Computed values

CuIn6Sb2 (space group P-62m, #189), P-62m order with 50% unlike pairs by DFT (r2SCAN) -> density of states within about 0.4 eV of the Fermi level 0.421 states/eV per atom
VMo2TaS8 (space group P3m1, #156), neutral Ta-on-Mo antisite (Ta_Mo) (site 2 of 2), 36-atom cell by HSE06+D3(BJ) (remark: doubtful) -> density of states within about 0.4 eV of the Fermi level 0.228 states/eV per atom, spin polarisation near the Fermi level 4.21 %, net spin moment of the cell 3.018 μB
ordered BaMg2Sn1.5Ge0.5 (space group P-4m2, #115), neutral Sn vacancy (VSn) (5-fold site), 30-atom cell by DFT (PBEsol) -> density of states within about 0.4 eV of the Fermi level 0.241 states/eV per atom
LaPd2SbAs (space group P4/nmm, #129) by DFT (r2SCAN) -> density of states within about 0.4 eV of the Fermi level 0.356 states/eV per atom
Ni8AuCoSn2 (space group P3m1) by DFT-LDA -> density of states within about 0.4 eV of the Fermi level 1.190 states/eV per atom, spin polarisation near the Fermi level -25.39 %, largest spin moment on one atom 1.403 μB
V4Ru8Ga3Si (space group Pmmm, #47), -1% uniaxial strain along [010] by DFT (PBEsol) -> density of states within about 0.4 eV of the Fermi level 0.557 states/eV per atom, energy relative to the unstrained cell 1.380 meV/atom, uniaxial stress, positive in tension -3.157 GPa
Zr3AlS (space group Cmcm, #63), Hf substituting for Zr (HfZr) (15-fold site), 1 in 18 by DFT (PBEsol) -> density of states within about 0.4 eV of the Fermi level 0.686 states/eV per atom
CoNi4Cu3 (space group P2/m), neutral Ni-on-Co antisite, 32-atom cell by EV93 -> density of states within about 0.4 eV of the Fermi level 1.186 states/eV per atom, spin polarisation near the Fermi level -51.39 %, net spin moment of the cell 12.06 μB, largest spin moment on one atom 1.795 μB
Hf2ZrN2 (space group R3m, #160), C substituting for N (CN) (next to 3 Hf and 3 Zr), 1 in 14 by v2-sregTM -> density of states within about 0.4 eV of the Fermi level 0.418 states/eV per atom
NbW2S3Te3 (space group Cm), neutral S vacancy (site 2 of 3), 27-atom cell by rVV10 -> density of states within about 0.4 eV of the Fermi level 0.428 states/eV per atom
TiRhPtZn (space group I-4m2) by DFT (r2SCAN) -> density of states within about 0.4 eV of the Fermi level 0.341 states/eV per atom
Zr8Ir5RhPd2 (space group Cm, #8), on the lattice of Zr8Ir5RhCo2 by hybrid DFT (HSE06) -> density of states within about 0.4 eV of the Fermi level 0.527 states/eV per atom